Computed values

CaZnSi (P63/mmc) / r²SCAN / volume of the unit cell 126.2 Å³ / number of atoms in the cell 6
Ti3MoAl2 (P4/mmm) / LDA / unit cell volume 91.65 Å³ / number of formula units Z 1
Ba2MnSO6 (P4/mmm) / r²SCAN (remark: not the ground state) / unit cell volume (Z = 1) 124.9 Å³
CdBiS2Cl (Pnma) / GGA-PBEsol / cell volume V 462.7 Å³ / number of atoms in the cell 20
antifluorite dipotassium selenide (Fm-3m) / r²SCAN+rVV10 / volume of the conventional unit cell (Z = 4) 443.9 Å³
ordered InTe0.25Se0.5S0.25 (Cm) / r²SCAN+D3(BJ) / unit cell volume 487.4 Å³ / number of atoms in the cell 16
tI32-BaGe3 / r²SCAN / unit cell volume 788.8 Å³ / number of formula units Z 8
BaCrPO6 (P312) / MACE-MPA-0 (machine-learned potential) / cell volume (9 atoms) 119.9 Å³
La4SbAsSe2 (P2/m) / r²SCAN+rVV10 / volume of the conventional unit cell 241.0 Å³ / number of atoms in the cell 8
Cs2SiSb2 (C2/c) / r²SCAN+rVV10 / unit cell volume 817.6 Å³ / number of atoms in the cell 20
M'-yttrium orthotantalate (P2/c) / GGA-PBE / volume of the unit cell (12 atoms) 150.9 Å³
Zr2Sn3S2Se8 (P3m1) / SevenNet-l3i5+D3(BJ) (machine-learned potential) / cell volume 375.0 Å³ / number of atoms in the cell 15 / volume per atom 25.00 Å³
α-elemental tin (Fd-3m) / GFN1-xTB (tight binding) / conventional cell volume (8 atoms) 275.5 Å³
RbZnInAs2 (C2/m) / PET-OMAD-S (machine-learned potential) / unit cell volume 569.9 Å³ / number of atoms in the cell 20
Ti2ZrNbSi8 (Cm) / SevenNet-l3i5 (machine-learned potential) / volume of the conventional unit cell (24 atoms) 363.1 Å³
Zr3IrRhNiAl3 (P-6) / TPSS / cell volume 150.5 Å³ / number of atoms in the cell 9